First-principles data

| Formula | Space group | Case | Functional | Remark | Result |
|---|---|---|---|---|---|
| NaAu2O4 | I41/a, #88 | - | r²SCAN | - | Fermi-level DOS including spin-orbit effects 0.35 per eV per atom |
| SrYBi2 | R-3m, #166 | - | r²SCAN+rVV10 | - | electric field gradient V_zz at Bi -7.05 ×10²¹ V/m²; asymmetry parameter of the electric field gradient at Bi 0.00; Bi quadrupolar coupling constant C_Q (absolute value) 72.0 MHz; highest zero-field quadrupole resonance frequency of the Bi nuclei 12.0 MHz |
| Sc3ZnO | Pm-3m | - | vdW-DF-C09 | - | lowest ω_opt(Γ) (< 0 if imaginary) 161.2 cm-1 |
| Hf2GaC | R-3m, #166 | - | PET-MAD-S 1.6 (machine-learned potential) | - | E_form -0.85 eV/atom |
| wurtzite ZnSe | P63mc | Se on Zn's site | r²SCAN with HSE06 band edges | - | (+1/+2) defect level above the top of the valence band 0.16 eV; (+1/+2) defect level below the bottom of the conduction band 2.30 eV; (0/+1) defect level above the top of the valence band 0.57 eV; (0/+1) defect level below the bottom of the conduction band 1.89 eV; (-1/0) defect level above the top of the valence band 1.82 eV; (-1/0) defect level below the bottom of the conduction band 0.64 eV |
| La3Y2Al3O12 | Ia-3d, #230 | - | PBEsol | - | E_form -3.40 eV/atom |
| Cu3Ag3Al2 | P-62m, #189 | lattice parameters set to Au3Ag3Al2 values | LAK | - | theoretical electronic band gap 0.00 eV |
| KZn4Sb3O12 | R3, #146 | - | HSE06 | - | theoretical electronic band gap 3.67 eV |
| Y2Ni4Ge3Sb | P-4m2, #115 | - | r²SCAN | - | absorptive part of the interband relative permittivity at 3 eV 11; absorptive part of the interband relative permittivity at 5 eV 9.4 |
| Pd4PtZn5 | P4/mmm, #123 | - | r²SCAN | - | E_form -0.60 eV/atom |
| K2Cu3(SeO3)4 | P-1, #2 | - | r²SCAN and HSE06 | - | static dielectric constant κ 7.6 |
| Ag(HF)(NO3) | P212121, #19 | (001) facet | r²SCAN | - | surface formation energy 0.16 J m⁻² |
| Co2MnSn (110) [Fm-3m] on top of BaTiO3 (100) [P4mm] | - | - | r²SCAN+rVV10 | this method failed a lab check: work of separation | work of separation 1.44 J m⁻² |
| ScZrGa3 | Cmcm, #63 | - | r²SCAN | - | absorptive part of the interband relative permittivity at 0.5 eV 44; absorptive part of the interband relative permittivity at 0.75 eV 27; absorptive part of the interband relative permittivity at 1 eV 23; absorptive part of the interband relative permittivity at 1.25 eV 20; absorptive part of the interband relative permittivity at 1.5 eV 19; absorptive part of the interband relative permittivity at 2 eV 17 |
| B-type Er2SiO5 | - | - | r²SCAN | - | vibrational free energy F_vib at T = 50 K 75 meV atom⁻¹; vibrational free energy F_vib at T = 100 K 74 meV atom⁻¹; vibrational free energy F_vib at T = 200 K 64 meV atom⁻¹; vibrational free energy F_vib at T = 298 K 48 meV atom⁻¹; vibrational free energy F_vib at T = 600 K -37 meV atom⁻¹; vibrational free energy F_vib at T = 1000 K -203 meV atom⁻¹ |
| Au2Te2Se | C2/m | - | revTPSS | doubtful: the cells may differ in a second way, such as a distortion that only some of them made, so their differences needn't come from the stated change | average DOS within approximately ±0.2 eV of the Fermi level 0.491 states/eV per atom |
| α-BeH2 | Ibam | - | r²SCAN0 | - | G_iso 26.9 GPa; polycrystalline elastic modulus E 61.0 GPa; Poisson coefficient ν in the isotropic approximation 0.135; elastic stiffness coefficient c11 51.2 GPa; elastic stiffness coefficient c12 2.5 GPa; elastic stiffness coefficient c13 3.0 GPa |
| beta-Ga2O3 | C2/m | F on O's site next to Zr on Ga's site | HSE06 | - | defect magnetic moment μ in the q = +2 state 0 μB |
| LaInTeO6 | P312 | - | r²SCAN | - | n(In 5p) per atom summed over filled states 0.7; DOS-weighted average of E − E_VBM over occupied In 5p states -2.87 eV; n(Te 5s) per atom summed over filled states 0.7; DOS-weighted average of E − E_VBM over occupied Te 5s states -8.71 eV; n(Te 5p) per atom summed over filled states 1.2; DOS-weighted average of E − E_VBM over occupied Te 5p states -4.73 eV |
| Y2MnSe4 | Fd-3m | - | r²SCAN+rVV10 | - | highest phonon frequency ω_max 249 cm-1; highest zone-centre LO frequency 249 cm-1; DOS-weighted average phonon frequency ω_av 141 cm-1; Debye temperature Θ_D based on the mean phonon frequency ⟨ω⟩ 270 K; largest gap in the vibrational density of states (VDOS) 0 cm-1; ZPVE 26.2 meV atom⁻¹ |
| La2Au4InGa3 | P-4m2 | - | r²SCAN | - | volume 21.6 Å³/atom |
| NaF (100) [Fm-3m] on top of KZnF3 (100) [Pm-3m] | - | - | r²SCAN+rVV10 | - | work of separation 0.545 J m⁻²; shortest interfacial contact distance 2.14 angstrom; interface dipole potential step ΔV -1.07 eV |
| Ni12Pt3Al | P4/mmm | - | r²SCAN+SOC | - | spin contribution to the magnetization 0.56 T |
| Ba2RhAgN | P4/mmm | - | r²SCAN+rVV10 | metallic, and in good metals electrons carry most of the heat | bulk-to-shear modulus ratio 2.13; v_l 3.94 km/s; S-wave velocity V_S 2.11 km/s; mean sound velocity v_m 2.36 km/s; Debye temp. 241 K; theoretical minimum κ_L 0.53 W/(m K) |